C16H11FO4 in P-1 by r2SCAN+rVV10 -> energy separation between the two highest valence bands 0.02 eV